Simulation summary

Formula, Space group, Theory, Electronic heat capacity coefficient γel [mJ/(mol K²)]
Heusler Rh2CuSn, Fm-3m, PBEsol with the coupling to phonons, 4.34
SrGaGe, P3m1, PBEsol with the coupling to phonons, 7.19
ZrAl2Si, I4/mmm, PBEsol with the coupling to phonons, 6.51
BaPtAs, P6_3/mmc, PBEsol with the coupling to phonons, 12.12